r2SCAN+rVV10 shifted to the HSE06 gap run on Rb4Pr3NpS8 in R-3m finished: refractive index in the long-wavelength limit = 2.19, high-frequency dielectric constant = 4.78, n(589 nm) = 2.40, optical birefringence (λ → ∞) = 0.184, birefringence at a wavelength of 589 nm = 0.366, direct optical absorption onset E_onset at 1 μm⁻¹ = 1.90 eV